{"formula": "Ni2MnS3", "sg": "Imm2", "xc": "r2SCAN, with independent particles", "193 nm k value of the film": 1.09, "film RI at 193 nm": 2.00}